YTm2SiO5N (Cc) | r²SCAN | unit-cell volume (40 atoms): 504.0 Å³
TiZrBa2O6 (Fm-3m) | PET-OMat-S (machine-learned potential) | unit-cell volume: 564.0 Å³ | number of formula units Z: 4